DFT results

r2SCAN run on AuPd2La2 in Cmmm finished: density of states at the Fermi level with spin-orbit coupling = 0.68 per eV per atom
r2SCAN run on IrCuSrO5 in C2/c finished: density of states at the Fermi level with spin-orbit coupling = 0.28 per eV per atom